DFT results

Q: What does GGA-PBEsol give for GaScIn₂N₄ in I4̄m2?
A: The unit cell volume is 183.9 Å³ and the number of formula units Z is 2.

Task: estimate the r²SCAN result for Fe2NiP in I-4.
Answer: unit cell volume (Z = 8) 355.8 Å³

Task: estimate the PET-OMat-S+D3(BJ) (machine-learned potential) result for MgZn₃Se₂Te₂ in P3m1.
Answer: volume of the conventional unit cell 211.6 Å³ and number of atoms in the cell 8

Task: estimate the GGA-PBEsol result for Cd₂TeSe in R3m.
Answer: conventional cell volume (hexagonal axes) 373.9 Å³ and number of formula units Z 3

Task: estimate the r2SCAN+D3(BJ) result for Y₃BiS₄Se₂ in Pm.
Answer: volume of the unit cell 266.1 Å³ and number of atoms in the cell 10

Q: What does GGA-PBEsol give for Hg₂IrCu₃ in R3̄m?
A: The unit cell volume (hexagonal axes, Z = 3) is 268.6 Å³.

Task: estimate the GGA-PBE result for Cs₄BiNbCl₁₂ in P3̄m1.
Answer: cell volume 667.0 Å³ and number of formula units Z 1

Task: estimate the r²SCAN result for Al₂SiB₂ in P3m1.
Answer: conventional cell volume (5 atoms) 58.55 Å³

Q: What does optPBE-vdW give for Ta3VN2 in P3m1?
A: The volume of the unit cell (6 atoms) is 77.83 Å³.

Q: What does HSE06 give for Li₂CaTiO₄ in I4̄2m?
A: The cell volume (Z = 2) is 179.5 Å³ and the volume per atom is 11.22 Å³.

Task: estimate the GGA-PBE result for La3NbO7 in Cmmm.
Answer: unit cell volume 343.2 Å³ and number of formula units Z 2

Task: estimate the GGA-PBEsol result for Ba₃Hf₂O₇ in I4/mmm.
Answer: conventional cell volume (Z = 2) 373.1 Å³ and volume per atom 15.55 Å³

Q: What does HSE06 give for KHgN₃O₆ in R3?
A: The cell volume V (hexagonal axes) is 493.5 Å³ and the number of formula units Z is 3.

Task: estimate the SevenNet-l3i5 (machine-learned potential) result for Ga₄Al₃P₃Sb₄ in R3m.
Answer: unit-cell volume (hexagonal axes) 1078 Å³ and number of formula units Z 3

Q: What does r²SCAN give for Ta₅Ge in Pnna?
A: The cell volume (48 atoms) is 835.7 Å³.

Task: estimate the GGA-PBEsol result for GaAl₂Sb₃ in Pmn2₁.
Answer: unit cell volume 347.6 Å³, number of formula units Z 2 and volume per atom 28.96 Å³

Q: What does MACE-MPA-0 (machine-learned potential) give for KLaZr₂O₆ in P4/mmm?
A: The unit cell volume (10 atoms) is 145.5 Å³.

Task: estimate the SevenNet-l3i5 (machine-learned potential) result for IrPt7Ni2 in Cm.
Answer: unit cell volume (Z = 2) 294.8 Å³

Task: estimate the r²SCAN result for Ag₄CaSb₂ in R3̄m.
Answer: conventional cell volume (hexagonal axes) 469.6 Å³, number of formula units Z 3 and volume per atom 22.36 Å³

Q: What does SevenNet-l3i5 (machine-learned potential) give for iron monoantimonide in Cmcm?
A: The unit cell volume is 139.8 Å³ and the number of atoms in the cell is 8.

Task: estimate the GGA-PBEsol result for Sr₂PtZnN in P4/mmm.
Answer: cell volume V (Z = 1) 109.5 Å³

Q: What does r²SCAN give for disodium trisilicate in Cmc2₁?
A: The cell volume is 661.0 Å³ and the number of atoms in the cell is 48.

Q: What does HSE06 give for BaNbO₂N in Pmma?
A: The unit cell volume (Z = 2) is 137.5 Å³.

Task: estimate the r²SCAN result for trimanganese silicide in P6₃/mmc.
Answer: conventional cell volume 100.8 Å³ and number of formula units Z 2

Q: What does r²SCAN give for Y2O2(CN2) in P63/mmc?
A: The unit-cell volume is 194.9 Å³ and the number of atoms in the cell is 14.

Task: estimate the MACE-MPA-0+D3(BJ) (machine-learned potential) result for gallium orthotantalate in F4̄3m.
Answer: volume of the unit cell (24 atoms) 612.7 Å³ and volume per atom 25.53 Å³

Q: What does r2SCAN+rVV10 give for Co₃Ga₂Ge in Cmmm?
A: The cell volume V (Z = 2) is 139.1 Å³.

Task: estimate the LDA result for CsRbSnI6 in P4/nmm.
Answer: cell volume V 725.1 Å³ and number of atoms in the cell 18

Q: What does r²SCAN give for Ru₅Pt in P6̄m2?
A: The conventional cell volume is 82.89 Å³ and the number of atoms in the cell is 6.

Task: estimate the GGA-PBEsol result for PtNiSi₂ in P4mm.
Answer: unit cell volume 51.68 Å³, number of formula units Z 1 and volume per atom 12.92 Å³

Task: estimate the r²SCAN result for Sm₄Mg₇Ge₆ in C2/m.
Answer: unit cell volume 759.9 Å³ and number of atoms in the cell 34

Q: What does r2SCAN+D4 give for α-calcium tetraborate?
A: The cell volume is 940.8 Å³ and the number of atoms in the cell is 96.